Computed values

## Ni2Ge3O8 (space group C2/m), at 300 K
r2SCAN+U results
upper cut-off frequency enclosing 50% of the integrated spectral thermal conductivity κ(ω) for 100 nm grains: 100 cm-1
upper cut-off frequency enclosing 90% of the integrated spectral thermal conductivity κ(ω) for 100 nm grains: 265 cm-1

## Zn3(BO3)(PO4) (space group Cm), at 300 K
DFT (r2SCAN) results
upper cut-off frequency enclosing 50% of the integrated spectral thermal conductivity κ(ω) for 100 nm grains: 56 cm-1
upper cut-off frequency enclosing 90% of the integrated spectral thermal conductivity κ(ω) for 100 nm grains: 193 cm-1

## SnMgCu2Te4 (space group P-42m), for T = 300 K
r2SCAN+rVV10 results
upper cut-off frequency enclosing 50% of the integrated spectral thermal conductivity κ(ω) for 100 nm grains: 43 cm-1
upper cut-off frequency enclosing 90% of the integrated spectral thermal conductivity κ(ω) for 100 nm grains: 85 cm-1

## Cr2AuSe4 (space group Fd-3m), for T = 600 K
DFT (r2SCAN) results
upper cut-off frequency enclosing 50% of the integrated spectral thermal conductivity κ(ω) for 100 nm grains: 36 cm-1
upper cut-off frequency enclosing 90% of the integrated spectral thermal conductivity κ(ω) for 100 nm grains: 123 cm-1

## PdTi2S6 (space group P-1), at 600 K
r2SCAN+rVV10 results
upper cut-off frequency enclosing 50% of the integrated spectral thermal conductivity κ(ω) for 100 nm grains: 81 cm-1
upper cut-off frequency enclosing 90% of the integrated spectral thermal conductivity κ(ω) for 100 nm grains: 218 cm-1

## BaB2C2 (space group I4/mcm), for T = 300 K
DFT (r2SCAN) results
upper cut-off frequency enclosing 50% of the integrated spectral thermal conductivity κ(ω) for 100 nm grains: 298 cm-1
upper cut-off frequency enclosing 90% of the integrated spectral thermal conductivity κ(ω) for 100 nm grains: 634 cm-1

## ZnRh2Se4 (space group Fd-3m), at 300 K
DFT (r2SCAN) results
upper cut-off frequency enclosing 50% of the integrated spectral thermal conductivity κ(ω) for 100 nm grains: 63 cm-1
upper cut-off frequency enclosing 90% of the integrated spectral thermal conductivity κ(ω) for 100 nm grains: 154 cm-1

## SnInAgTe4 (space group I-4), for T = 600 K
r2SCAN+rVV10 results
upper cut-off frequency enclosing 50% of the integrated spectral thermal conductivity κ(ω) for 100 nm grains: 28 cm-1
upper cut-off frequency enclosing 90% of the integrated spectral thermal conductivity κ(ω) for 100 nm grains: 47 cm-1

## Mn2RbCl5 (space group Cmcm), for T = 300 K
r2SCAN+U+rVV10 results
upper cut-off frequency enclosing 50% of the integrated spectral thermal conductivity κ(ω) for 100 nm grains: 41 cm-1
upper cut-off frequency enclosing 90% of the integrated spectral thermal conductivity κ(ω) for 100 nm grains: 127 cm-1

## GaMgN (space group P4/nmm), for T = 600 K
DFT (r2SCAN) results
upper cut-off frequency enclosing 50% of the integrated spectral thermal conductivity κ(ω) for 100 nm grains: 115 cm-1
upper cut-off frequency enclosing 90% of the integrated spectral thermal conductivity κ(ω) for 100 nm grains: 351 cm-1

## WTe2 (space group R3m), at 600 K
r2SCAN+rVV10 results
upper cut-off frequency enclosing 50% of the integrated spectral thermal conductivity κ(ω) for 100 nm grains: 57 cm-1
upper cut-off frequency enclosing 90% of the integrated spectral thermal conductivity κ(ω) for 100 nm grains: 93 cm-1

## Co2FeSnO6 (space group R3), at 300 K
r2SCAN+U results
upper cut-off frequency enclosing 50% of the integrated spectral thermal conductivity κ(ω) for 100 nm grains: 101 cm-1
upper cut-off frequency enclosing 90% of the integrated spectral thermal conductivity κ(ω) for 100 nm grains: 219 cm-1

## SnZn2S4 (space group I-42m), for T = 300 K
DFT (r2SCAN) results
upper cut-off frequency enclosing 50% of the integrated spectral thermal conductivity κ(ω) for 100 nm grains: 55 cm-1
upper cut-off frequency enclosing 90% of the integrated spectral thermal conductivity κ(ω) for 100 nm grains: 97 cm-1

## Ca2B2O5 (space group P21/c), at 600 K
DFT (r2SCAN) results
upper cut-off frequency enclosing 50% of the integrated spectral thermal conductivity κ(ω) for 100 nm grains: 78 cm-1
upper cut-off frequency enclosing 90% of the integrated spectral thermal conductivity κ(ω) for 100 nm grains: 230 cm-1

## Os4Sr7O19 (space group C2/m), for T = 300 K
DFT (r2SCAN) results
upper cut-off frequency enclosing 50% of the integrated spectral thermal conductivity κ(ω) for 100 nm grains: 57 cm-1
upper cut-off frequency enclosing 90% of the integrated spectral thermal conductivity κ(ω) for 100 nm grains: 214 cm-1

## MgCa2O3 (space group P-3m1), for T = 600 K
DFT (r2SCAN) results
upper cut-off frequency enclosing 50% of the integrated spectral thermal conductivity κ(ω) for 100 nm grains: 178 cm-1
upper cut-off frequency enclosing 90% of the integrated spectral thermal conductivity κ(ω) for 100 nm grains: 362 cm-1

## Gd6BiO12 (space group R-3), at 300 K
DFT (r2SCAN) results
upper cut-off frequency enclosing 50% of the integrated spectral thermal conductivity κ(ω) for 100 nm grains: 69 cm-1
upper cut-off frequency enclosing 90% of the integrated spectral thermal conductivity κ(ω) for 100 nm grains: 159 cm-1

## CoLaSeO6 (space group P312), for T = 300 K
r2SCAN+U results
upper cut-off frequency enclosing 50% of the integrated spectral thermal conductivity κ(ω) for 100 nm grains: 99 cm-1
upper cut-off frequency enclosing 90% of the integrated spectral thermal conductivity κ(ω) for 100 nm grains: 351 cm-1

## CuSO4 (space group C2/c), for T = 300 K
DFT (r2SCAN) results
upper cut-off frequency enclosing 50% of the integrated spectral thermal conductivity κ(ω) for 100 nm grains: 63 cm-1
upper cut-off frequency enclosing 90% of the integrated spectral thermal conductivity κ(ω) for 100 nm grains: 231 cm-1

## ordered Mg0.5Cd0.5O (space group R-3m), for T = 300 K
DFT (r2SCAN) results
upper cut-off frequency enclosing 50% of the integrated spectral thermal conductivity κ(ω) for 100 nm grains: 115 cm-1
upper cut-off frequency enclosing 90% of the integrated spectral thermal conductivity κ(ω) for 100 nm grains: 327 cm-1

## AlSbO3 (space group R-3), at 300 K
r2SCAN+rVV10 results
upper cut-off frequency enclosing 50% of the integrated spectral thermal conductivity κ(ω) for 100 nm grains: 84 cm-1
upper cut-off frequency enclosing 90% of the integrated spectral thermal conductivity κ(ω) for 100 nm grains: 326 cm-1

## LiUNbO6 (space group P21/c), at 300 K
DFT (r2SCAN) results
upper cut-off frequency enclosing 50% of the integrated spectral thermal conductivity κ(ω) for 100 nm grains: 70 cm-1
upper cut-off frequency enclosing 90% of the integrated spectral thermal conductivity κ(ω) for 100 nm grains: 418 cm-1

## Cd2MgSe2S (space group Cmc2_1), for T = 300 K
r2SCAN+rVV10 results
upper cut-off frequency enclosing 50% of the integrated spectral thermal conductivity κ(ω) for 100 nm grains: 38 cm-1
upper cut-off frequency enclosing 90% of the integrated spectral thermal conductivity κ(ω) for 100 nm grains: 115 cm-1

## calcium ferrite-type MgAl2O4 (space group Pnma), at 300 K
DFT (r2SCAN) results
upper cut-off frequency enclosing 50% of the integrated spectral thermal conductivity κ(ω) for 100 nm grains: 195 cm-1
upper cut-off frequency enclosing 90% of the integrated spectral thermal conductivity κ(ω) for 100 nm grains: 417 cm-1

## Ta4Ti2Ba7O21 (space group R-3m), for T = 300 K
DFT (r2SCAN) results
upper cut-off frequency enclosing 50% of the integrated spectral thermal conductivity κ(ω) for 100 nm grains: 63 cm-1
upper cut-off frequency enclosing 90% of the integrated spectral thermal conductivity κ(ω) for 100 nm grains: 321 cm-1

## ZnSr2Si2O7 (space group P-42_1m), for T = 300 K
DFT (r2SCAN) results
upper cut-off frequency enclosing 50% of the integrated spectral thermal conductivity κ(ω) for 100 nm grains: 60 cm-1
upper cut-off frequency enclosing 90% of the integrated spectral thermal conductivity κ(ω) for 100 nm grains: 197 cm-1

## HgK4As2 (space group R-3m), for T = 300 K
r2SCAN+rVV10 results
upper cut-off frequency enclosing 50% of the integrated spectral thermal conductivity κ(ω) for 100 nm grains: 31 cm-1
upper cut-off frequency enclosing 90% of the integrated spectral thermal conductivity κ(ω) for 100 nm grains: 90 cm-1

## PbCl2-type EuCl2, for T = 300 K
r2SCAN+rVV10 results
upper cut-off frequency enclosing 50% of the integrated spectral thermal conductivity κ(ω) for 100 nm grains: 37 cm-1
upper cut-off frequency enclosing 90% of the integrated spectral thermal conductivity κ(ω) for 100 nm grains: 133 cm-1

## MoPO4F (space group C2/m), for T = 300 K
r2SCAN+U results
upper cut-off frequency enclosing 50% of the integrated spectral thermal conductivity κ(ω) for 100 nm grains: 84 cm-1
upper cut-off frequency enclosing 90% of the integrated spectral thermal conductivity κ(ω) for 100 nm grains: 230 cm-1

## Ba2GeO4 (space group Pnma), for T = 600 K
DFT (r2SCAN) results
upper cut-off frequency enclosing 50% of the integrated spectral thermal conductivity κ(ω) for 100 nm grains: 42 cm-1
upper cut-off frequency enclosing 90% of the integrated spectral thermal conductivity κ(ω) for 100 nm grains: 215 cm-1

## AuAlCr4S8 (space group F-43m), at 300 K
DFT (r2SCAN) results
upper cut-off frequency enclosing 50% of the integrated spectral thermal conductivity κ(ω) for 100 nm grains: 118 cm-1
upper cut-off frequency enclosing 90% of the integrated spectral thermal conductivity κ(ω) for 100 nm grains: 232 cm-1

## Sn2Fe10NiBa2O22 (space group P-3m1), for T = 300 K
r2SCAN+U results
upper cut-off frequency enclosing 50% of the integrated spectral thermal conductivity κ(ω) for 100 nm grains: 72 cm-1
upper cut-off frequency enclosing 90% of the integrated spectral thermal conductivity κ(ω) for 100 nm grains: 264 cm-1